formula  symmetry  case  theory  remark  result
beta-GaS  -  V(Ga), at the defect's most favorable μ limit  r²SCAN+rVV10 with HSE06 band edges  further charges may be stable  E_form (E_F at midgap) 2.02 eV
BiInO3  Pnma  (001) surface, ending in 2 O over O, from the bulk band edges  DFT (r2SCAN)  -  surface EA 2.79 eV
Bi2InSe4Cl  C2/m  -  DFT (PBEsol)  -  average volume per atom 25.5 Å3/atom
TbAl3Cl12  P3112  V(Cl), 6c (0.01, 0.18, 0.51)  DD-RSH-CAM  further charges may be stable; 4f levels left out  (+1/-1) level relative to the valence band maximum 5.27 eV; (+1/-1) level's depth below the conduction band minimum 2.87 eV
RbCuCdF6  Imma  -  DFT (r2SCAN)  -  closest Cu–F contact distance 1.87 Å; closest Cd–F contact distance 2.16 Å; closest Rb–F contact distance 2.93 Å
ZnV3O7  Pnma  -  r²SCAN+U  -  net spin moment 0.27 μB/atom
LuSc3N4  P-6m2  -  DFT (PBEsol)  doubtful  direction-averaged optical dielectric constant 8.614; average lattice thermal conductivity at 300 K 29.60 W/m-K; lattice thermal conductivity perpendicular to the c axis at 300 K 27.64 W/m-K; c-axis lattice thermal conductivity at 300 K 33.52 W/m-K; directionally averaged lattice thermal conductivity at 300 K without isotope scattering 29.61 W/m-K; orientationally averaged refractive index in the long-wavelength limit 2.935
Y2Ni3Ga6  P-62m  -  DFT (r2SCAN)  -  closest Ni–Ga contact distance 2.34 Å; closest Y–Ga contact distance 3.06 Å
Pt3Rh2Se10  P-3m1  -  r²SCAN+rVV10  -  imaginary part of the interband dielectric function at 0.5 eV 76; imaginary part of the interband dielectric function at 0.75 eV 32; imaginary part of the interband dielectric function at 1 eV 29; imaginary part of the interband dielectric function at 1.25 eV 20; imaginary part of the interband dielectric function at 1.5 eV 24; imaginary part of the interband dielectric function at 2 eV 21
Ti6SiC4  Cmcm  -  DFT (r2SCAN)  -  heat of formation -0.95 eV/atom
Mg4P6N12Te  I-43m  -  DFT (r2SCAN)  -  square root of the per-axis mean-square displacement (MSD) of Mg at 298 K 0.081 Å; square root of the per-axis mean-square displacement (MSD) of P at 298 K 0.054 Å; square root of the per-axis mean-square displacement (MSD) of N at 298 K 0.070 Å; square root of the per-axis mean-square displacement (MSD) of Te at 298 K 0.088 Å
Zr2Sn2PtSe10  P3m1  -  vdW-DF-C09  doubtful: it includes the strain energy of another functional's geometry  heat of formation -0.78 eV/atom
Fr2LiHoBr6  Fm-3m  -  r²SCAN+rVV10 shifted to the HSE06 gap  4f levels left out  static refractive index n(0) 1.83; high-frequency dielectric constant 3.35; n(589 nm) 1.86; Abbe number V_d 34; absorption threshold for vertical transitions at α = 1 μm⁻¹ 5.61 eV; computed onset energy in excess of the band gap E_g 0.16 eV
Rb3SmTm2Te6  C2/m  -  hybrid DFT (HSE06)  4f levels left out  computed E_g 1.95 eV
perovskite DyGaO3  -  -  DFT (r2SCAN)  -  electron band mass 0.45 m₀
Sr3Zr2O7  Fmm2  (111)-oriented surface  DFT (r2SCAN)  -  surface formation energy 1.06 J/m^2
CrCuAl2  P4/mmm  Cu(Al)×, 32-atom host supercell  DFT (r2SCAN)  -  average DOS within approximately ±0.4 eV of the Fermi level 0.471 states/eV per atom; spin polarization near the Fermi level 16.41 %; net spin magnetisation per cell 21.38 μB; maximum spin magnetic moment on a single atom 2.836 μB
Hf3Te2  I4/mmm  Ta(Hf) (13-fold site), substitution level 1/15  HSE06+D3(BJ)  -  average DOS within approximately ±0.4 eV of the Fermi level 0.362 states/eV per atom
Rb6RaI8  Fm-3m  -  r²SCAN+rVV10  -  energy above the convex hull 32 meV atom⁻¹; cohesive energy 2.97 eV/atom; density 3.72 g/cm³; DFT+SOC formation energy -1.735 eV/atom
Ga2TeSe  P-6m2  -  BLYP+D3(BJ)  doubtful: it relaxed to a cell whose proportions differ from the given one's by over 8%  heat of formation -0.46 eV/atom
TiAl(101) on ZrSi2(111) (C49 structure)  -  -  r²SCAN+rVV10  this method failed its lab check  interfacial cleavage energy 3.02 J/m^2; metal–substrate work of adhesion W_a (not exceeding 2σ_metal) 3.02 J/m^2; contact angle 62 °
HfTi3N4  Pm-3m  -  DFT (r2SCAN)  -  compression modulus 288 GPa
monoclinic HfO2  P21/c  -  hybrid DFT (HSE06)  -  min. O–1NN distance 2.031 Å; longest O–X distance (X = first-shell neighbor) 2.234 Å
La4CSeS2  P2/m  -  r²SCAN+rVV10  -  average volume per atom 25.1 Å3/atom